Simulation summary

wurtzite-stannite CZGeS; strained cells' levels (r²SCAN, without spin-orbit coupling); hole deformation potential 1.9 eV
Zn3Te2Se in Cc; strained cells' levels (r²SCAN, without spin-orbit coupling); hole deformation potential 2.3 eV